{"compound": "ordered K₀.₂₅Na₀.₇₅F", "space_group": "Pm-3m", "method": "r²SCAN", "remark": "doubtful: it includes the strain energy of another functional's geometry", "ΔH_mix relative to NaF (Fm-3m) and KF (Fm-3m) [meV per atom]": 79.95}